Computed values

According to r²SCAN + spin-orbit coupling, hole transport in 1T-hafnium(IV) telluride (remark: The undoped crystal's own electrons and holes change the coefficient by 10 μV/K or more up to 10²⁰ per cm³ at 300 K, up to 10²⁰ at 600 K and up to 10²¹ at 900 K, and the second set's often at heavier doping and lower temperature too. Those values, of which some even have their sign reversed, hang on the overlap, and on giving electrons and holes the same relaxation time. r2SCAN can close a real gap. HSE06 gives these bands no gap) has a (PF/τ)_max (300 K) of 1.4 ×10¹⁰ W/(m K² s), a (PF/τ)_max (600 K) of 4.4 ×10¹⁰ W/(m K² s) and a (PF/τ)_max (900 K) of 5.8 ×10¹⁰ W/(m K² s).
At the HSE06 + spin-orbit coupling level, electrons in the conduction band of delafossite silver aluminum oxide [R-3m] shows a (PF/τ)_max (300 K) of 4.2 ×10¹⁰ W/(m K² s), a (PF/τ)_max (600 K) of 12 ×10¹⁰ W/(m K² s) and a (PF/τ)_max (900 K) of 22 ×10¹⁰ W/(m K² s).
At the r²SCAN + spin-orbit coupling level, holes in SrAg2GeSe2S2 [C2] (remark: The undoped crystal's own electrons and holes change the coefficient by 10 μV/K or more up to 10¹⁸ per cm³ at 900 K, and the second set's often at heavier doping and lower temperature too. Those values hang on the gap, and on giving electrons and holes the same relaxation time. r2SCAN usually makes a gap too narrow. HSE06 gives these bands a gap of 1.09 eV) shows a (PF/τ)_max (300 K) of 2.9 ×10¹⁰ W/(m K² s), a (PF/τ)_max (600 K) of 8.0 ×10¹⁰ W/(m K² s) and a (PF/τ)_max (900 K) of 14 ×10¹⁰ W/(m K² s).
At the r²SCAN + spin-orbit coupling level, electrons in the conduction band of ScIrF6 [R-3] shows a (PF/τ)_max (300 K) of 38 ×10¹⁰ W/(m K² s), a (PF/τ)_max (600 K) of 64 ×10¹⁰ W/(m K² s) and a (PF/τ)_max (900 K) of 78 ×10¹⁰ W/(m K² s).
According to r²SCAN + spin-orbit coupling, hole transport in BaMg2Al2N4 [Cm] has a (PF/τ)_max (300 K) of 11 ×10¹⁰ W/(m K² s), a (PF/τ)_max (600 K) of 29 ×10¹⁰ W/(m K² s) and a (PF/τ)_max (900 K) of 43 ×10¹⁰ W/(m K² s).
According to r²SCAN + spin-orbit coupling, hole transport in BaCaTa2O7 [Immm] has a (PF/τ)_max (300 K) of 10 ×10¹⁰ W/(m K² s), a (PF/τ)_max (600 K) of 15 ×10¹⁰ W/(m K² s) and a (PF/τ)_max (900 K) of 20 ×10¹⁰ W/(m K² s).
At the HSE06 + spin-orbit coupling level, electrons in the conduction band of CaSnSeS [Pmm2] shows a peak thermoelectric power factor per relaxation time at 300 K for a thermopower magnitude of 100 μV/K or more of 1.7 ×10¹⁰ W/(m K² s), a peak thermoelectric power factor per relaxation time at 600 K for a thermopower magnitude of 100 μV/K or more of 11 ×10¹⁰ W/(m K² s) and a peak thermoelectric power factor per relaxation time at 900 K for a thermopower magnitude of 100 μV/K or more of 31 ×10¹⁰ W/(m K² s).
According to HSE06, electrons in the conduction band of PbFCl-type NdSF has a (PF/τ)_max (300 K) of 3.0 ×10¹⁰ W/(m K² s), a (PF/τ)_max (600 K) of 8.5 ×10¹⁰ W/(m K² s) and a (PF/τ)_max (900 K) of 15 ×10¹⁰ W/(m K² s).